DFT results

- RbBr, Schottky pair, rock-salt: RPA+ on r2SCAN's orbitals ΔEf in the infinite-separation limit with full formal charges 2.31 eV
- glassy Si0.4N0.4O0.2, S dopant on an O site, site average, Fermi energy at the valence band edge, μ from orthorhombic solid S8 and O2 molecules: r2SCAN (remark: the same calculation in HSE06 failed its lab check in oxides; a learned potential made the glass) E_f (q = +2) 5.48 eV, E_f (q = +1) 4.44 eV, E_f (q = 0) 4.25 eV, E_f (q = -1) 7.50 eV
- glassy La0.2Al0.2O0.6, Li in an interstitial position, site average, Fermi energy at the valence-band edge, relative to body-centred cubic lithium: r2SCAN (remark: the same calculation in HSE06 failed its lab check; a learned potential made the glass) E_f (q = +1) -3.37 eV, E_f (q = 0) 0.47 eV
- glassy Zr0.1818Al0.1818O0.6364, Co dopant on an Al site, site-averaged, EF at VBM, μ from fcc Co and fcc Al: r2SCAN (remark: the same calculation in HSE06 failed its lab check; a learned potential made the glass) E_f (q = +1) 4.74 eV, E_f (q = 0) 5.51 eV, E_f (q = -1) 7.50 eV, E_f (q = -2) 11.19 eV
- amorphous ZnSnO3, interstitial H, mean over sites, Fermi level at the valence band's top, against H2 molecules: HSE06 (remark: this method failed its lab check; a learned potential made the glass; only 1 of 6 sites gave a value; the carrier often lies away from the defect) E_f (q = -1) 3.29 eV
- glassy Al0.5N0.5, F dopant on a N site, site-averaged, electron reservoir at the VBM and atomic reservoirs of F2 and N2 molecules: r2SCAN (remark: the same calculation in HSE06 failed its lab check in oxides; a learned potential made the glass) E_f (q = +2) -4.33 eV, E_f (q = +1) -2.50 eV, E_f (q = 0) -0.83 eV
- glassy Ga0.4O0.6, Ge dopant on a Ga site, site-averaged, EF at VBM, chemical potentials referenced to elemental Ge and α-Ga: r2SCAN (remark: the same calculation in HSE06 failed its lab check; a learned potential made the glass) E_f (q = +1) -0.71 eV, E_f (q = 0) 2.31 eV, E_f (q = -1) 4.68 eV
- glassy Sc0.4O0.6, Hf dopant on a Sc site, averaged over sites, EF = E_VBM, μ_Hf and μ_Sc from the hcp metals: r2SCAN (remark: the same calculation in HSE06 failed its lab check; a learned potential made the glass) E_f (q = +1) -2.57 eV, E_f (q = 0) 1.41 eV, E_f (q = -1) 5.44 eV
- Al2O3, neutral vacant O site (on the site with bonds of Al 1.80, Al 1.94, Al 2.00, Al 2.00 Å), θ-phase, neutral charge state: r2SCAN (remark: this method missed its lab check) formation energy relative to ½ O2(g) 7.30 eV
- glassy Nb0.2857O0.7143, Na in an interstitial position, site average, Fermi energy at the valence-band edge, relative to body-centred cubic sodium: r2SCAN (remark: the same calculation in HSE06 failed its lab check; a learned potential made the glass) E_f (q = +1) -4.85 eV, E_f (q = 0) -1.75 eV
- glassy Ge0.3333O0.6667, Al dopant on a Ge site, EF = E_VBM, μ_Al = E(fcc Al), μ_Ge = E(elemental Ge), energies per atom, average over sites: r2SCAN (remark: the same calculation in HSE06 failed its lab check; a learned potential made the glass) E_f (q = 0) -1.22 eV, E_f (q = -1) -0.38 eV
- glassy In0.1429Ga0.1429Zn0.1429O0.5714, N dopant on an O site, site-averaged, electron reservoir at the VBM and atomic reservoirs of N2 and O2 molecules: HSE06 (remark: this method failed its lab check; a learned potential made the glass) E_f (q = +1) 2.85 eV, E_f (q = 0) 4.66 eV, E_f (q = -1) 6.35 eV
- CaO, neutral O vacancy, rock-salt, charge 0: r2SCAN (remark: this method missed its lab check) formation energy relative to ½ O2(g) 7.31 eV
- glassy Si0.3333O0.6667, H in an interstitial position, averaged over sites, EF = E_VBM, relative to H2 molecules: r2SCAN (remark: the same calculation in HSE06 failed its lab check; a learned potential made the glass) E_f (q = +1) -2.00 eV, E_f (q = 0) 2.12 eV, E_f (q = -1) 5.36 eV
- glassy Ti0.3333O0.6667, Re dopant on a Ti site, site average, Fermi energy at the valence band edge, μ_Re from hcp Re, μ_Ti from ω-Ti: r2SCAN (remark: the same calculation in HSE06 failed its lab check; a learned potential made the glass) E_f (q = +3) 0.16 eV, E_f (q = +2) 1.74 eV, E_f (q = +1) 3.83 eV, E_f (q = 0) 6.26 eV, E_f (q = -1) 9.32 eV